DFT results

Task: estimate the r²SCAN result for the barium niobium oxide BaNb2O6 [Pbam].
Answer: electron Fröhlich parameter αe 3.27, polaronic binding energy of a conduction electron 235 meV, effective mass of the electron polaron 2.9 m₀ and average energy of the polar longitudinal-optic modes 71 meV